Simulation summary

Within HISS, Ni2Rh3 in C2/m, monoclinic is found to have a unit cell volume (10 atoms) of 122.8 Å³ and a volume per atom of 12.28 Å³.